With r2SCAN+rVV10, we obtain for Pb2HgO2I2 (C2/m) (at 600 K) a phonon thermal conductivity along the a axis of 0.97 W m-1 K-1.
With r2SCAN, we obtain for trigonal In2UO6(10-11) (No. 150) (remark: may be polar) a γ_surf of 0.9 J m⁻².
With PBEsol, we obtain for AlGa3Se6 (P1) an average electron effective mass of 0.15 m₀.
Calculations on K3CuCl5 (Ibam) with r2SCAN+rVV10 shifted to the HSE06 gap yield a calculated E_onset − Eg of 0.06 eV, a direct absorption onset at α = 10 μm⁻¹ of 3.76 eV, an absorption coefficient at 589 nm from direct transitions of 0.00 per μm and a photovoltaic efficiency limit of a 0.5 μm film from direct optical transitions of 14.9 %.